TaTi3Si4C8 (R3m); PET-OMAD-S (machine-learned potential); conventional cell volume (hexagonal axes) 566.8 Å³; number of atoms in the cell 48
CaC$_{4}$S$_{4}$ (I4$_{1}$/amd); r2SCAN+D3(BJ); conventional cell volume (Z = 4) 837.9 Å³
InAl$_{2}$AsSb$_{2}$ (Cm); PET-MAD-S 1.6 (machine-learned potential); conventional cell volume (Z = 2) 345.6 Å³; volume per atom 28.80 Å³
Mn$_{13}$ZnSi$_{21}$P (C2); r2SCAN; conventional cell volume 1691 Å³; number of formula units Z 4; volume per atom 11.74 Å³
CeB$_{3}$CN$_{3}$ (P$\bar{6}$2c); PBE; conventional cell volume 147.4 Å³; number of formula units Z 2
RhNb$_{3}$S$_{6}$ (P6$_{3}$22); r2SCAN; conventional cell volume 349.2 Å³; number of formula units Z 2
Ta$_{6}$W$_{5}$Al (Immm); r2SCAN; conventional cell volume 403.4 Å³; number of atoms in the cell 24
SnSiO$_{4}$ (P222$_{1}$); vdW-DF3-opt1; conventional cell volume 201.0 Å³; number of formula units Z 2
CaCd2Al2Se6 (P1); WC; conventional cell volume 308.5 Å³; number of formula units Z 1; volume per atom 28.05 Å³
Ca$_{6}$Pd$_{5}$ (Immm); r2SCAN; conventional cell volume 518.5 Å³; number of atoms in the cell 22; volume per atom 23.57 Å³
FeSi-type AuBe; r2SCAN; conventional cell volume 103.0 Å³; number of atoms in the cell 8; volume per atom 12.87 Å³
MnTe (R-3m); PET-OMat-S (machine-learned potential); conventional cell volume (hexagonal axes) 143.4 Å³; number of atoms in the cell 6
Cs$_{3}$ZnBr$_{5}$ (I4/mcm); r2SCAN+rVV10; conventional cell volume 1356 Å³; number of atoms in the cell 36
ScZr$_{3}$N (Pm$\bar{3}$m); r2SCAN; conventional cell volume 95.30 Å³; number of atoms in the cell 5
WC-type MoN (P-6m2); SevenNet-l3i5 (machine-learned potential); conventional cell volume (2 atoms) 20.58 Å³
Rb$_{2}$SrCdCl$_{6}$ (Fm$\bar{3}$m); optB88-vdW; conventional cell volume 1278 Å³; number of atoms in the cell 40